Task: estimate the r2SCAN+rVV10 result for Nb1 S4 Ti1 (P2/m).
Answer: intraband plasma frequency 3.41 eV, √⟨v_F²⟩ 4.83 ×10⁵ m/s, product of resistivity and mean free path 21.1 ×10⁻¹⁶ Ω m², min. plasma freq. 1.25 eV, largest principal plasma frequency 4.35 eV and ρλ product along the best axis 13.2 ×10⁻¹⁶ Ω m²

Task: estimate the PET-MAD-S 1.6 (machine-learned potential) result for As2 Ba1 Cu1 Sr1 (Cmc21) (strained +4.5% in shear between [001] and [010]) (remark: doubtful: it relaxed to a cell whose proportions differ from the given one's by over 8%).
Answer: lowest q = 0 optical phonon frequency ν_opt (minus sign if imaginary) 52.79 1/cm

Task: estimate the r2SCAN with independent particles and HSE06's gap, where absorption reaches 1 per μm result for Al3 As2 Cu1 Se2 (P-4m2) (gap: HSE06, wavelength: 1550, thickness: 500).
Answer: photon energy at α = 1 × 10⁴ cm⁻¹ 2.24 eV

Task: estimate the HSE06 + SOC result for electron carriers in alpha-Hg2MoO4.
Answer: thermoelectric power (TEP) at 900 K with doping of 1e+18 per cubic centimetre -720 μV K⁻¹, thermoelectric power (TEP) at 900 K with doping of 1e+19 per cubic centimetre -521 μV K⁻¹, thermoelectric power (TEP) at 900 K with doping of 1e+20 per cubic centimetre -325 μV K⁻¹ and thermoelectric power (TEP) at 900 K with doping of 1e+21 per cubic centimetre -142 μV K⁻¹

Task: estimate the r2SCAN+rVV10 result for a PbFCl-type LaSF (001)/cubic NaCl (100) stack, coincidence cell 2.
Answer: interfacial work of separation 0.215 J/m2, minimum distance across the interface d_min 3.09 angstrom and interface dipole potential step ΔV 0.433 eV

Task: estimate the r2SCAN meta-GGA result for Au4 In1 Mg5 (P4/mmm).
Answer: bare Drude plasma energy 7.97 eV, lowest unscreened intraband plasma energy over electric-field directions 6.97 eV, lowest plasmon excitation energy 8.60 eV, −ε_1/ε_2 at 633 nm 2.9, solar absorptivity of the opaque material 13 % and visible transmittance T_vis at a film thickness of 10 nm 26 %

Task: estimate the HSE06 hybrid DFT result for In on Nb's site in InNbO4 (P2/c).
Answer: trap level E_t − E_v (+4/+3) 0.23 eV, trap depth E_c − E_t (+4/+3) 4.64 eV, trap level E_t − E_v (+3/+2) 0.48 eV, trap depth E_c − E_t (+3/+2) 4.39 eV, trap level E_t − E_v (+2/0) 1.15 eV and trap depth E_c − E_t (+2/0) 3.73 eV

Q: What does r2SCAN meta-GGA give for ZrMn2Pt9 (P4/mmm)?
A: The intraband plasma frequency is 4.12 eV, the √⟨v_F²⟩ is 3.71 ×10⁵ m/s, the product of resistivity and mean free path is 12.3 ×10⁻¹⁶ Ω m², the min. plasma freq. is 3.60 eV, the largest principal plasma frequency is 4.35 eV and the ρλ product along the best axis is 11.1 ×10⁻¹⁶ Ω m².

Task: estimate the HISS result for the (001) surface of FeNb2O6 (C2/m) (17.9 Å film).
Answer: E_vac − E_VBM 6.07 eV

Q: What does r2SCAN+rVV10 with HSE06 band edges give for O at the As position (O_As) in As6 Ca8 Sr1 (R-3) (optimal growth conditions for forming the defect)?
A: The energy of formation for net charge +1 with the electron chemical potential at the VBM is 0.39 eV, the energy of formation for net charge 0 with the electron chemical potential at the VBM is 1.83 eV and the energy of formation for net charge -1 with the electron chemical potential at the VBM is 3.76 eV.

Q: What does r2SCAN meta-GGA give for Ca1 Ga1 Ni4 (Cmmm)?
A: The CIE L* is 82, the CIELAB a* (+ red, − green) is 0.00, the CIELAB b* is 5 and the CIE 1976 a,b chroma is 5.

Q: What does PET-MAD-S 1.6 (machine-learned potential) give for Na2PbS2 (P-3m1) (remark: without LO-TO splitting)?
A: The highest-frequency Γ mode without LO–TO splitting is 241 1/cm.

Q: What does r2SCAN+U give for normal spinel ZnFe2O4 (at a temperature of 300 K)?
A: The 50% thermal conductivity accumulation frequency is 59 1/cm and the 90% thermal conductivity accumulation frequency is 145 1/cm.

Task: estimate the HSE06 hybrid DFT result for MgHg2Se2S (Cmc21).
Answer: lattice contribution to the a-axis thermal conductivity at 300 K (HSE06 + BTE) 0.92 W/mK, κ_L along b at 300 K (BTE, HSE06) 0.98 W/mK, lattice thermal conductivity along the c axis at 300 K (BTE, HSE06) 1.12 W/mK, phonon mean-free-path at a normalised accumulated thermal conductivity of 0.5 at 300 K (Peierls–Boltzmann equation, HSE06) 80.6 nm, average isotopically pure lattice thermal conductivity at 300 K (BTE, HSE06) 1.01 W/mK and Γ_4ph/Γ_total of heat-carrying modes (300 K, BTE, HSE06) 33.0 %

Q: What does r2SCAN+U give for SrFe3(P2O7)2 (P21/c)?
A: The Sr root mean square displacement (1D RMSD) at 0 K is 0.043 angstrom, the Fe root mean square displacement (1D RMSD) at 0 K is 0.043 angstrom, the P root mean square displacement (1D RMSD) at 0 K is 0.040 angstrom and the O root mean square displacement (1D RMSD) at 0 K is 0.057 angstrom.

Q: What does r2SCAN+rVV10 with HSE06 band edges give for ZrNCl on InSe (remark: this method failed a lab check: barrier for holes)?
A: The valence band offset E_v(InSe) − E_v(ZrNCl) is 0.963 eV.